{"formula": "rhombohedral Tl₃Bi₃VS₈", "sg": "R3̄m", "xc": "r²SCAN+rVV10", "unit cell volume (hexagonal axes) [Å³]": 1194, "number of formula units Z": 3}
{"formula": "tetragonal neodymium oxyfluoride", "sg": "P4/nmm", "xc": "MACE-MPA-0 (machine-learned potential)", "cell volume (Z = 2) [Å³]": 80.67}
{"formula": "trigonal Li₂CaCr₂O₈", "sg": "P3̄", "xc": "DFT-r2SCAN", "unit-cell volume [Å³]": 181.9, "number of formula units Z": 1, "volume per atom [Å³]": 13.99}
{"formula": "tetragonal PbSnTe₂", "sg": "P4/mmm", "xc": "PET-MAD-S 1.6 (machine-learned potential)", "conventional cell volume (4 atoms) [Å³]": 135.5}
{"formula": "orthorhombic Ni₁₀As₂Te₃Se", "sg": "Amm2", "xc": "r²SCAN+D3(BJ)", "unit cell volume [Å³]": 496.1, "number of atoms in the cell": 32}
{"formula": "rhombohedral Fe₂RuB₃", "sg": "R32", "xc": "DFT-HSE06", "unit cell volume (hexagonal axes) [Å³]": 154.3, "number of formula units Z": 3}
{"formula": "orthorhombic Y₂HfTi₃Ir₄", "sg": "C222", "xc": "r²SCAN+SOC", "volume of the unit cell (20 atoms) [Å³]": 395.6}
{"formula": "monoclinic AlSiNSeF₂", "sg": "Cc", "xc": "r²SCAN+rVV10", "volume of the conventional unit cell [Å³]": 2147, "number of atoms in the cell": 144}
{"formula": "tetragonal LaCo₂In₂B", "sg": "P4/mmm", "xc": "DFT-PBEsol", "unit cell volume [Å³]": 101.0, "number of formula units Z": 1, "volume per atom [Å³]": 16.83}
{"formula": "A15 V₃Rh", "xc": "OFR2", "volume of the conventional unit cell [Å³]": 105.8, "number of atoms in the cell": 8}
{"formula": "MoNiIrSi2", "sg": "Pmc21", "xc": "DFT-r2SCAN", "unit-cell volume [Å³]": 137.1, "number of formula units Z": 2}
{"formula": "Ti2MoCr", "sg": "C2/m", "xc": "DFT-r2SCAN", "volume of the unit cell (16 atoms) [Å³]": 247.8, "volume per atom [Å³]": 15.49}
{"formula": "monoclinic Au₅BO₄", "sg": "P2/c", "xc": "r²SCAN+rVV10", "volume of the unit cell [Å³]": 560.8, "number of formula units Z": 4, "volume per atom [Å³]": 14.02}
{"formula": "tetragonal Sr₃ZrRuO₇", "sg": "I4mm", "xc": "SevenNet-0 (machine-learned potential)", "volume of the unit cell (24 atoms) [Å³]": 351.4, "volume per atom [Å³]": 14.64}
{"formula": "Ba4Mo3TcO12", "sg": "Im-3m", "xc": "DFT-r2SCAN", "cell volume V (Z = 2) [Å³]": 530.4}
{"formula": "rhombohedral K₄AgBiTe", "sg": "R3m", "xc": "r²SCAN+rVV10", "conventional cell volume (hexagonal axes) [Å³]": 892.9, "number of formula units Z": 3}